Crystal; Space group; Theory; Remark; Result
tetragonal DyHO; I4/mmm, no. 139; r²SCAN; 4f levels left out; calculated band gap 1.90 eV
orthorhombic Cs2Al2SiAs4; Ibam, no. 72; r2SCAN+rVV10; -; "density 4.26 g/cm³; energy above competing phases -27 meV/atom; cohesive energy 3.54 eV/atom"